monoclinic Rb6Cu2O5 (space group Cm)
functional: r2SCAN meta-GGA
mean electron mass: 12.00 electron masses

P63/mmc Ti2AlC(0001) on P4/nmm LaOCl(001)
functional: r2SCAN+rVV10
shortest distance across: 2.45 Å
interface dipole: 1.38 eV

La2Ag2Sn3 (space group Cmcm)
functional: r2SCAN+rVV10
shear modulus: 41 GPa
Young's modulus: 104 GPa

defect chalcopyrite CdGa2Te4, T/K = 300
functional: r2SCAN+rVV10
lattice thermal conductivity within one 100 nm grain (a): 1.9 W/(m K)
lattice thermal conductivity within one 100 nm grain (b): 1.9 W/(m K)
lattice thermal conductivity within one 100 nm grain (c): 2.1 W/(m K)

cubic Ba2Sn (space group Fm-3m)
functional: r2SCAN meta-GGA
volume: 50 Å³ per atom

tetragonal CaSc2Pt3 (space group P4/mmm), yttrium dopant on a calcium site (Y_Ca), 1 of 4 replaced
functional: HSE06 hybrid DFT
substitution energy: -0.7 eV

monoclinic NiSiO3 (space group C2/c)
functional: r2SCAN+U shifted to the HSE06 gap
refractive index at long wavelengths: 1.74
electronic permittivity: 3.01
refractive index at 589 nm: 1.76
birefringence at long wavelengths: 0.042
birefringence at 589 nm: 0.045
Abbe number: 55

tetragonal MgPt5Ge (space group P4/mmm)
functional: r2SCAN meta-GGA
electrons per atom (filled shells, Pt 5d): 9.1
band centre from the Fermi level (filled shells, Pt 5d): -3.06 eV
electrons per atom (filled shells, Ge 4s): 1.4
band centre from the Fermi level (filled shells, Ge 4s): -9.66 eV
electrons per atom (filled shells, Ge 4p): 2.9
band centre from the Fermi level (filled shells, Ge 4p): -4.49 eV

Y3O3S (space group R-3)
functional: r2SCAN meta-GGA
electrons per atom (filled shells, Y 4d): 1.3
band centre from the valence band top (filled shells, Y 4d): -4.85 eV
electrons per atom (filled shells, O 2p): 4.9
band centre from the valence band top (filled shells, O 2p): -5.12 eV
electrons per atom (filled shells, S 3p): 4.8
band centre from the valence band top (filled shells, S 3p): -4.07 eV

amorphous silicon strontium oxynitride (Sr/(Si+Sr) = 0.11, N/(N+O) = 0.87)
functional: r2SCAN meta-GGA
remark: a learned potential made the glass
static dielectric constant: 9.03

K2BeO2 (space group P21/c)
functional: r2SCAN meta-GGA
highest phonon frequency: 1184 cm-1
mean phonon frequency: 344 cm-1
Debye temperature of the mean phonon frequency: 660 K
widest phonon gap: 160 cm-1
zero point energy: 64.0 meV/atom
isochoric specific heat at 298 K: 0.810 J/(g K)

orthorhombic ScWO4 (space group Cmmm)
functional: Boltzmann equation in r2SCAN+U
remark: without scattering by spins
ratio of the best direction's lattice thermal conductivity to the worst's at 300 K by the Boltzmann equation in r2SCAN+U: 2.26
lattice thermal conductivity in its worst direction at 300 K by the Boltzmann equation in r2SCAN+U: 14.08 W/(m K)
mean lattice thermal conductivity in r2SCAN+U at 300 K: 20.7 W/(m K)